Computed values

## Li2Nb2OsIrGa2 [P-4m2]
r2SCAN meta-GGA results
cell volume V: 115.4 Å³
number of atoms in the cell: 8